Computed values

Formula, Functional, Remark, Result
"rhombohedral ZnTiO₃(101̄4) on cubic SrO(100), coincidence cell 2", r2SCAN+rVV10 with HSE06 band edges, -, valence offset (film less substrate) -2.21 eV; conduction offset (film less substrate) -2.22 eV
rhombohedral RbTmO₂(101̄4) on tetragonal CuGaS₂(110), r2SCAN+rVV10 with HSE06 band edges, 4f levels left out, valence offset (film less substrate) -0.945 eV; conduction offset (film less substrate) 1.99 eV
rhombohedral BaNiF₆(112̄0) on cubic Ag₂O(100), r2SCAN+rVV10 with HSE06 band edges, -, valence offset (film less substrate) -3.09 eV; conduction offset (film less substrate) -0.14 eV
rhombohedral Bi₂Te₃(0001) on trigonal ZrS₂(0001), r2SCAN+rVV10 with HSE06 band edges, -, valence offset (film less substrate) 1.08 eV
hexagonal K₃Sb(0001) on cubic BeS(111)B, r2SCAN+rVV10 with HSE06 band edges, -, valence offset (film less substrate) 2.17 eV; conduction offset (film less substrate) -1.04 eV
R-3m NaHoS2(10-14) on Pmn21 AgCu2PS4(010), r2SCAN+rVV10 with HSE06 band edges, 4f levels left out, valence offset (film less substrate) -0.158 eV; conduction offset (film less substrate) 0.458 eV
orthorhombic Ge₂ON₂(110) on rhombohedral NaNO₃(101̄1), r2SCAN+rVV10 with HSE06 band edges, -, valence offset (film less substrate) 1.04 eV; conduction offset (film less substrate) 0.368 eV
cubic GaP(111)B on hexagonal CdBr₂(0001) [4H polytype], r2SCAN+rVV10 with HSE06 band edges, -, valence offset (film less substrate) 3.22 eV; conduction offset (film less substrate) 1.55 eV
cubic PbS(111) on rhombohedral YOF(0001), r2SCAN+rVV10 with HSE06 band edges, -, valence offset (film less substrate) 3.50 eV; conduction offset (film less substrate) -2.71 eV
"cubic SnTe(100) on orthorhombic BaSi₂O₅(100), coincidence cell 2", r2SCAN+rVV10 with HSE06 band edges, -, valence offset (film less substrate) 4.19 eV; conduction offset (film less substrate) -2.24 eV
cubic CdS(100) on monoclinic Al₂O₃(100), r2SCAN+rVV10 with HSE06 band edges, -, valence offset (film less substrate) 2.20 eV; conduction offset (film less substrate) -2.33 eV
rhombohedral SrZrN₂(101̄4) on cubic Cs₂PtCl₆(110), r2SCAN+rVV10 with HSE06 band edges, -, valence offset (film less substrate) 1.64 eV; conduction offset (film less substrate) -0.372 eV